Formula, Space group, Method, Result
Ba-Mg-Zn-Al compound Ba2Mg6ZnAl, R-3m, r²SCAN, energy above hull 71 meV/atom; cohesive energy 2.01 eV/atom; states at Fermi level 0.42 per eV per atom; unenhanced Sommerfeld coefficient 9.9 mJ/(mol K²); density 2.91 g/cm³
CsEuInTe3, Cmcm, r²SCAN+rVV10, energy above hull 35 meV/atom; cohesive energy 3.46 eV/atom; states at Fermi level 0.36 per eV per atom; unenhanced Sommerfeld coefficient 5.16 mJ/(mol K²); density 5.41 g/cm³; formation energy with spin-orbit coupling -1.233 eV/atom
Ce-Cu-Ga compound CeCuGa3, I4mm, r²SCAN, energy above hull 0.0 meV/atom; cohesive energy 3.84 eV/atom; states at Fermi level 0.42 per eV per atom; unenhanced Sommerfeld coefficient 5.00 mJ/(mol K²); density 7.37 g/cm³
V-Mn-Ga compound VMn5Ga2, I4/mmm, r²SCAN, energy above hull 52 meV/atom; cohesive energy 3.50 eV/atom; states at Fermi level 0.48 per eV per atom; unenhanced Sommerfeld coefficient 9.12 mJ/(mol K²); density 6.74 g/cm³
Nb-Ir-Pd compound NbIrPd, Cmcm, r²SCAN, energy above hull 72 meV/atom; cohesive energy 6.36 eV/atom; states at Fermi level 0.38 per eV per atom; unenhanced Sommerfeld coefficient 2.67 mJ/(mol K²); density 13.89 g/cm³; formation energy with spin-orbit coupling -0.471 eV/atom
IrPd8Pt2, C2/m, r²SCAN, energy above hull 58 meV/atom; cohesive energy 4.62 eV/atom; states at Fermi level 1.35 per eV per atom; unenhanced Sommerfeld coefficient 35.0 mJ/(mol K²); density 14.51 g/cm³; formation energy with spin-orbit coupling 0.026 eV/atom
lanthanum aluminum silicide La3Al2Si4, C2/m, r²SCAN, energy above hull 94 meV/atom; cohesive energy 4.82 eV/atom; states at Fermi level 0.46 per eV per atom; unenhanced Sommerfeld coefficient 9.72 mJ/(mol K²); density 4.82 g/cm³
barium gold antimonide Ba2AuSb3, Fmmm, r²SCAN+rVV10, energy above hull 87 meV/atom; cohesive energy 3.67 eV/atom; states at Fermi level 0.31 per eV per atom; unenhanced Sommerfeld coefficient 4.44 mJ/(mol K²); density 6.86 g/cm³; formation energy with spin-orbit coupling -0.899 eV/atom